Zr4Rh3Pt (#6) by DFT-r2SCAN -> DOS at the Fermi level 0.75 per eV per atom
La2Cu3InGa4 (P-4m2) by DFT-r2SCAN -> DOS at the Fermi level 0.39 per eV per atom
Li2MnSbSe4 (#10) by DFT-r2SCAN -> DOS at the Fermi level 0.42 per eV per atom
NH4AgCl3 (#115) by DFT-r2SCAN -> DOS at the Fermi level 0.13 per eV per atom
Sr3LaMn4O10 (#6) by r2SCAN+U -> DOS at the Fermi level 0.076 per eV per atom
Y5Sn11 (#71) by DFT-r2SCAN -> DOS at the Fermi level 0.40 per eV per atom
Fe2Co (#65) by DFT-r2SCAN -> DOS at the Fermi level 0.37 per eV per atom
padmaite (BiPdSe) by DFT-r2SCAN -> DOS at the Fermi level 0.39 per eV per atom
VRu2Rh (#123) by DFT-r2SCAN -> DOS at the Fermi level 0.93 per eV per atom
Fe2Pd8Ag (#12) by DFT-r2SCAN -> DOS at the Fermi level 0.59 per eV per atom
Y2InTe4 (#227) by r2SCAN+rVV10 -> DOS at the Fermi level 0.36 per eV per atom
PrNi2Sb2 (#129) by DFT-r2SCAN -> DOS at the Fermi level 0.41 per eV per atom
Ba6RhAgAu2 (R3) by DFT-r2SCAN -> DOS at the Fermi level 0.55 per eV per atom
WFeCo (#74) by DFT-r2SCAN -> DOS at the Fermi level 1.11 per eV per atom
Mg2RhPt3Si4 (P-4m2) by DFT-r2SCAN -> DOS at the Fermi level 0.32 per eV per atom
Ti8Zn (#139) by DFT-r2SCAN -> DOS at the Fermi level 0.78 per eV per atom
Hf2MnSi2 (#127) by DFT-r2SCAN -> DOS at the Fermi level 0.42 per eV per atom
HfZrMnFe (#216) by DFT-r2SCAN -> DOS at the Fermi level 1.05 per eV per atom
K5Np2F12 (P-1) by r2SCAN+U -> DOS at the Fermi level 0.46 per eV per atom
TaAl28 (#217) by DFT-r2SCAN -> DOS at the Fermi level 0.46 per eV per atom
PdAg (#12) by DFT-r2SCAN -> DOS at the Fermi level 0.35 per eV per atom
Ta3NbMoS10 (#160) by r2SCAN+rVV10 -> DOS at the Fermi level 0.12 per eV per atom
Hf4Zn3Al (Pmm2) by DFT-r2SCAN -> DOS at the Fermi level 0.65 per eV per atom
YCo (#166) by r2SCAN+rVV10 -> DOS at the Fermi level 0.58 per eV per atom